DFT results

r²SCAN run on orthorhombic SrLa2ThN4 [#42] finished: shortest Th–N bond length = 2.41 Å, shortest La–N bond length = 2.55 Å, shortest Sr–N bond length = 2.61 Å
r2SCAN with spin–orbit coupling run on orthorhombic CsCdPdF5 [#74] finished: spin splitting of the valence band = 0.00 meV, valence-band linear Rashba/Dresselhaus spin-splitting coefficient = 0.00 eV Å, conduction-band spin splitting = 0.00 meV, spin-splitting strength α in the conduction band = 0.00 eV Å
r2SCAN with spin–orbit coupling run on trigonal ordered Hg0.8Cd0.2S [#156] (remark: The undoped crystal's own electrons and holes change the coefficient by 10 μV/K or more up to 10¹⁹ per cm³ at 300 K, up to 10²⁰ at 600 K and up to 10²⁰ at 900 K, and the second set's often at heavier doping and lower temperature too. Those values, of which some even have their sign reversed, hang on the gap, and on giving electrons and holes the same relaxation time. r2SCAN usually makes a gap too narrow) finished: intrinsic a-axis thermopower at 300 K = -126 uV/K, intrinsic a-axis thermopower at 600 K = -102 uV/K, intrinsic a-axis thermopower at 900 K = -88 uV/K
r²SCAN run on 4H-SiC with an a-Ti0.6La0.4O1.8 overlayer (remark: a learned potential made the glass) finished: density ρ of the insulating film = 4.692 g/cm^3, insulator ε∞ = 4.375
mBEEF run on monoclinic OsTlOCl4 [#12], 2D slab, layer number N = 1 (remark: doubtful) finished: DOS within ~0.2 eV of EF = 0.473 states/eV per atom
AMSET without the carriers' screening of phonons (r2SCAN's bands fitted to HSE06's, with spin-orbit coupling) run on rhombohedral GeSe [R3m], temperature: 300, bands: hse06, carriers: holes, doping: 19 finished: relative contribution of polar optical phonons to hole scattering in the pure crystal at 300 K = 55 %, hole POP scattering rate at 300 K (undoped crystal) = 27.2 per ps, hole conductivity σp from AMSET (10¹⁹ holes/cm³, 300 K) = 209 S/cm, Seebeck coefficient calculated with AMSET at 300 K and a hole concentration of 10¹⁹ cm⁻³ = 304 uV/K
r²SCAN run on orthorhombic VPd2 [#71], at T = 600 K finished: percentage ratio of third-order to harmonic forces under classical thermal sampling = 23, percent 4-phonon contribution to τ⁻¹ of heat-carrying phonons = 14, off-diagonal contribution to lattice thermal conductivity in percent = 2
r2SCAN+SOC run on CaCuAs [P4/nmm] finished: V/N = 19.4 A^3/atom
r2SCAN+U and HSE06 run on monoclinic SnV3O9 [#9] (remark: signs depend on the cell's orientation) finished: d11 coefficient = -2.1 pC/N, d12 coefficient = 0.5 pC/N, d13 coefficient = -0.2 pC/N, d15 coefficient = -0.8 pC/N, d24 coefficient = 0.1 pC/N, d26 coefficient = 0.9 pC/N
r2SCAN+U run on trigonal MnRhTiO6 [#163] finished: Mn 3d projected DOS at the Fermi level (states/eV per Mn atom) = 0.033, Rh 4d projected DOS at the Fermi level (states/eV per Rh atom) = 0.58, Ti 3d projected DOS at the Fermi level (states/eV per Ti atom) = 0.031, O 2p projected DOS at the Fermi level (states/eV per O atom) = 0.12
r²SCAN run on trigonal BiGaSeO6 [#163] finished: number of 4p electrons per gallium atom in filled states = 0.7, occupied Ga 4p band centre relative to the VBM = -4.69 eV, number of 4p electrons per selenium atom in filled states = 1.4, occupied Se 4p band centre relative to the VBM = -6.94 eV, number of 2p electrons per oxygen atom in filled states = 4.9, occupied O 2p band centre relative to the VBM = -3.31 eV
r²SCAN run on rhombohedral Y2Pt6GaB [#166] finished: Vzz(B) = -0.23 ×10²¹ V/m², ηQ(B) = 0.00, B quadrupolar coupling constant CQ (absolute value) = 0.226 MHz, position of the highest-frequency peak in the boron NQR spectrum = 0.113 MHz
r²SCAN run on Ba2HoCu3O6 [P4/mmm] finished: average electron effective mass = 0.99 m₀
r²SCAN run on tetragonal Ta2NbRh [#131] finished: Vzz(Ta) = 16.6 ×10²¹ V/m², ηQ(Ta) = 0.37, Ta quadrupolar coupling constant CQ (absolute value) = 1276 MHz, position of the highest-frequency peak in the tantalum NQR spectrum = 270 MHz, Vzz(Nb) = 11.1 ×10²¹ V/m², ηQ(Nb) = 0.00
r²SCAN run on AgSn2Se3 [Immm] finished: bulk modulus B0 = 61 GPa
PET-MAD-S 1.6 (machine-learned potential) run on vacancy-ordered double perovskite Cs2PtI6, (111) in-plane biaxial strain of +1.5% finished: energy relative to the unstrained structure = 1.130 meV/atom, ⟨σ∥⟩ (tension positive) = 0.271 GPa
r²SCAN run on orthorhombic Li3FeN2 [#72], at T = 600 K finished: frequency at 50% cumulative lattice thermal conductivity for 100 nm grains = 157 cm^-1, frequency at 90% cumulative lattice thermal conductivity for 100 nm grains = 371 cm^-1
SevenNet-l3i5 (machine-learned potential) run on tetragonal NbRh [#123] finished: lowest ω_opt(Γ) (< 0 if imaginary) = 90.74 cm^-1
r²SCAN run on cubic Fe3Ni [#223] finished: Re εr at 633 nm wavelength = -7.3, imaginary permittivity ε″ at 633 nm = 25
r2SCAN+rVV10 with HSE06 band edges run on monoclinic YSbS3 [#11], Te incorporated on the Sb sublattice, under the most favorable growth conditions for the defect (remark: further charges may be stable) finished: formation energy for EF in the middle of the band gap = 0.64 eV
r²SCAN run on trigonal Y2ScS3 [#164] finished: bulk modulus B0 = 101 GPa
PBEsol run on CdHgBe4S6 [P3m1] finished: lowest ω_opt(Γ) (< 0 if imaginary) = 21.41 cm^-1
r²SCAN run on double perovskite Ba2HoNbO6 finished: V/N = 15.0 A^3/atom
r²SCAN run on monoclinic Sc2CuGe [#11] finished: number of 4p electrons per germanium atom in filled states = 3.6, centre of gravity of the occupied Ge 4p states with respect to the Fermi energy = -2.75 eV
r2SCAN with spin–orbit coupling run on tetragonal CrIrPt2 [#123] finished: magnetic anisotropy constant K = 10.5 MJ/m³, MCA energy = 3.8 meV per magnetic atom, magnetic anisotropy field HK = 51 T, κ (magnetic hardness) = 6.99, theoretical (BH)_max = 54 kJ/m³, spin magnetisation = 0.52 T
HSE06 run on hexagonal ScNbSnC [#187] finished: calculated energy gap = 0.00 eV
HSE06 run on C40 TiSi2 [#180], (10-10) in-plane biaxial strain of -1% finished: DOS within ~0.2 eV of EF = 0.303 states/eV per atom, energy relative to the unstrained structure = 3.716 meV/atom, ⟨σ∥⟩ (tension positive) = -4.421 GPa
r²SCAN run on hexagonal Sc3Ni2CuZn3 [#189] (remark: metallic, and in good metals electrons carry most of the heat) finished: bulk-to-shear modulus ratio = 3.45, vl = 4.96 km s⁻¹, S-wave velocity VS = 2.27 km s⁻¹, average sound velocity = 2.55 km s⁻¹, Debye temp. = 305 K, κ_min = 0.85 W m-1 K-1
MS2 run on rhombohedral ScAl2CNO [#166] finished: calculated minimum direct band gap = 1.196 eV
r2SCAN+U run on tetragonal PaWO4 [#119] finished: average electron effective mass = 42.00 m₀
PBEsol run on MgCd5S2Te4 [P3m1], at 1.5 GPa finished: lowest ω_opt(Γ) (< 0 if imaginary) = 17.23 cm^-1
r²SCAN run on tetragonal YTaSn [#129] finished: unscreened Drude plasma energy = 3.39 eV, minimum unscreened ħω_p over polarizations = 1.96 eV, lowest plasmon excitation energy = 15.48 eV, solar absorptivity of the opaque material = 50 %, light transmittance τv of a 10 nm layer = 25 %, hyperbolic bandwidth = 0.00 eV